Formula  Space group  Case  Functional  Remark  Result
NdZnAsO  P4/nmm  -  r2SCAN  -  magnitude of e²qQ/h at the As site 0.576 MHz; maximum arsenic nuclear quadrupole resonance (NQR) frequency 0.288 MHz; principal component of the electric field gradient at the oxygen site 0.67 ×10²¹ V/m²; asymmetry parameter of the electric field gradient at O 0.00; magnitude of e²qQ/h at the O site 0.415 MHz; maximum oxygen nuclear quadrupole resonance (NQR) frequency 0.124 MHz
monoclinic CaGa₂O₄  -  -  r2SCANh  -  calculated energy band gap 4.70 eV
Nb4CN  Cmmm  -  MS1  -  D(E) averaged from about 0.2 eV below to about 0.2 eV above EF 0.627 states/eV per atom
Cu₅AuZn₇  Imm2  -  r2SCAN  -  unscreened Drude plasma energy 6.18 eV; minimum unscreened plasma energy over polarizations 5.83 eV; lowest plasmon energy ħω_pl 12.42 eV; Q_LSP (−ε′/ε″) at 633 nm 0.71; fraction of incident sunlight absorbed by an opaque specimen 25 %; fraction of daylight transmitted by a 10-nm-thick film 16 %
CsGeSbCl₆  P312  fixed CsGeSbBr₆ cell  PBEsol  -  lowest optical phonon frequency at Γ (imaginary shown as negative) -113.6 1/cm; average high-frequency dielectric constant 3.086; directionally averaged long-wavelength refractive index 1.757; double refraction (ne − no) -0.270
L12-ordered Fe₃Pt  -  Ga replacing Fe (Ga_Fe), 1/24 substitution  PBEsol  -  substitution energy -1.01 eV
TiO2(B)  C2/m  -  TASK  -  calculated difference between the minimum direct gap and the fundamental gap with the TASK functional 0.19 eV
TaIr₄Al₃  P4/mmm  -  r2SCAN  -  asymmetry parameter of the electric field gradient at Ta 0.00
RuPd₄IrSi₃  Amm2  -  PBEsol+DMFT  -  calculated energy band gap 0.00 eV
LaMnNiP₂  I4̄m2  -  r2SCAN  -  Drude plasma energy ħΩ_p 3.39 eV; root mean square (RMS) electron velocity on the Fermi surface 4.87 ×10⁵ m/s; ρ·λ 22.9 ×10⁻¹⁶ Ω m²; minimum unscreened plasma frequency 3.21 eV; maximum plasma frequency 3.73 eV; resistivity–mean free path product along the best axis 20.6 ×10⁻¹⁶ Ω m²
Zr₂RhZn  Amm2  -  r2SCAN  -  E_f -0.55 eV atom⁻¹
BaRu₂Al₉  P6/mmm  (303̄1) facet  r2SCAN  -  E_surf 1.32 J/m2
Y₄TaN₅  I4  -  r2SCAN  -  DOS at the Fermi level (SOC included) 0.22 per eV per atom; cohesive energy Ec including the spin-orbit interaction 6.55 eV atom⁻¹
RbLiInF5  C2/c  -  r2SCAN with spin–orbit coupling  -  spin splitting of the valence band 0.00 meV; spin-splitting coefficient αVB 0.00 eV Å; SOC-induced conduction-band spin splitting 0.00 meV; conduction band spin splitting parameter αc 0.00 eV Å
W6MoSn  Pm-3  -  r2SCAN  -  electron-phonon resistivity at 300 K 34.6 μΩ-cm
CuV6O15  P1  -  r2SCAN+U  -  K/G 1.99; longitudinal speed of sound 6.22 km/s; transverse acoustic velocity 3.41 km/s; mean sound velocity vm 3.80 km/s; Debye temperature θD 495 K; κ_min 1.4 W/(m K)
GdCrO4  I4122  -  HSE06  -  calculated smallest direct gap 2.31 eV
Ba3Pd2As2  Immm  -  r2SCAN+rVV10  -  volume-normalized absorption cross section of a small nanosphere in water (400–700 nm) 14 μm²/μm³; volume-normalized absorption cross section of a small nanosphere in water (700–1350 nm) 4.9 μm²/μm³
As2P  C2/m  -  r2SCAN+rVV10  -  maximum phonon wavenumber 394 1/cm; phonon band centre 205 1/cm; θD (from mean phonon frequency) 392 K; largest gap in the phonon spectrum 49 1/cm; vibrational zero-point energy 38.0 meV per atom; isochoric specific heat capacity (298 K) 0.374 J g⁻¹ K⁻¹
SrPt₂Zn  R3̄m  -  r2SCAN  metallic, and in good metals electrons carry most of the heat  K/G 2.35; longitudinal speed of sound 3.96 km/s; transverse acoustic velocity 2.06 km/s; mean sound velocity vm 2.31 km/s; Debye temperature θD 258 K; κ_min 0.63 W/(m K)
Zn₂InAsN₄  I4̄  -  r2SCAN  -  E_f -0.09 eV atom⁻¹
CsPb₂F₅  I4/mmm  (100) facet, film thickness 11.8 Å  HSE06  doubtful: the cell's symmetry or starting geometry may have kept it from a lower structure  E_surf 0.21 J/m2
CuCrHfS₄  Imma  -  r2SCAN  -  elastic stiffness constant C44 43.9 GPa; elastic stiffness constant C55 50.0 GPa; elastic stiffness constant C66 34.0 GPa
L12 Ni3Sn  Pm-3m  -  r2SCAN  -  N_3d(EF) of Ni in states/(eV·Ni atom) 0.68; N_5s(EF) of Sn in states/(eV·Sn atom) 0.012; N_5p(EF) of Sn in states/(eV·Sn atom) 0.046